DFT results

We ran r2SCAN on V$_5$Ru [No. 65] and found that its frequency of the lowest Γ-point optical mode (negative values denote imaginary frequencies) is 211.9 cm^-1.

We ran HSE06 on CaTiO(PO$_4$) [No. 15] and found that its calculated band gap is 2.98 eV.

We ran PBEsol on chalcopyrite magnesium germanium arsenide (at a pressure of 0.5 GPa) and found that its hole effective mass (harmonic mean over directions) is 0.139 m_0.

We ran r2SCAN on SnGe3Si6 [I-4m2] (-3% uniaxial strain along [110], other dimensions held) (remark: without LO-TO splitting) and found that its highest Γ-point phonon frequency is 491 cm^-1.